First-principles data

Formula; Space group; System; observed; Functional; Result
BiTeO4; C2/c; -; -; r2SCAN meta-GGA; "energy above the hull (EAH) 135 meV atom⁻¹; cohesive energy 3.75 eV/atom; DOS at the Fermi level 0.15 per eV per atom; bare electronic specific heat coefficient γ 2.16 mJ/(mol K²); ρ 7.64 g cm⁻³; E_form (SOC) -1.009 eV/atom"
Ag4BiF8; R-3m; -; -; r2SCAN meta-GGA; "energy above the hull (EAH) 138 meV atom⁻¹; cohesive energy 3.11 eV/atom; DOS at the Fermi level 0.44 per eV per atom; bare electronic specific heat coefficient γ 13.5 mJ/(mol K²); ρ 5.52 g cm⁻³; E_form (SOC) -1.470 eV/atom"
Y2CuAgSn2 intermetallic; Pm; -; -; r2SCAN meta-GGA; "energy above the hull (EAH) 32 meV atom⁻¹; cohesive energy 4.23 eV/atom; DOS at the Fermi level 0.13 per eV per atom; bare electronic specific heat coefficient γ 1.80 mJ/(mol K²); ρ 6.82 g cm⁻³; E_form (SOC) -0.643 eV/atom"
ZrTi3Mn6Co2 intermetallic; P3m1; double counting: fixed, bands: pbesol, kelvin: 600; -; PBEsol+DMFT at 600 K with a fixed double counting; "minimum of the magnetic-ion character at the VBM and at the CBM (DMFT, 0 if gapless or if the gap is set by a wide band) 0.00 %; electronic heat capacity coefficient by DMFT 142 mJ/(mol K²)"
BaCoAl4 intermetallic; Pmma; -; -; r2SCAN meta-GGA; "energy above the hull (EAH) 60 meV atom⁻¹; cohesive energy 3.86 eV/atom; DOS at the Fermi level 0.44 per eV per atom; bare electronic specific heat coefficient γ 6.18 mJ/(mol K²); ρ 4.10 g cm⁻³"
TaNi6Ga; P4/mmm; -; -; PBEsol+DMFT; Sommerfeld parameter γ 3.784 mJ/(mol K²)
ZrFeB4; Cmmm; -; -; r2SCAN meta-GGA; "energy above the hull (EAH) 0.0 meV atom⁻¹; cohesive energy 6.49 eV/atom; DOS at the Fermi level 0.20 per eV per atom; bare electronic specific heat coefficient γ 2.82 mJ/(mol K²); ρ 5.98 g cm⁻³"
CaLaMg2 intermetallic; Fm-3m; -; -; r2SCAN meta-GGA; "energy above the hull (EAH) 0.0 meV atom⁻¹; cohesive energy 2.48 eV/atom; DOS at the Fermi level 1.01 per eV per atom; bare electronic specific heat coefficient γ 9.52 mJ/(mol K²); ρ 3.00 g cm⁻³"
hafnium zirconium niobium sulfide (Hf2Zr2NbS10); P3m1; -0.5% biaxial strain in the (0001) plane; -; PBEsol+DMFT; Sommerfeld parameter γ 8.03 mJ/(mol K²)
CaLa4Te5; I4/mmm; -; -; r2SCAN+rVV10; "energy above the hull (EAH) 14 meV atom⁻¹; cohesive energy 5.01 eV/atom; DOS at the Fermi level 0.60 per eV per atom; bare electronic specific heat coefficient γ 14.2 mJ/(mol K²); ρ 6.13 g cm⁻³; E_form (SOC) -1.838 eV/atom"
VAl12 intermetallic; Im-3; (001) surface, 7.5 Å film; -; PBEsol+DMFT; Sommerfeld parameter γ 32.97 mJ/(mol K²)
CaSi2; I41/amd; -; density 2.58 g/cm³ (α-ThSi2 type, high-pressure high-temperature synthesised form, X-ray diffraction); r2SCAN meta-GGA; "energy above the hull (EAH) 24 meV atom⁻¹; cohesive energy 4.21 eV/atom; DOS at the Fermi level 0.25 per eV per atom; bare electronic specific heat coefficient γ 1.77 mJ/(mol K²); ρ 2.61 g cm⁻³"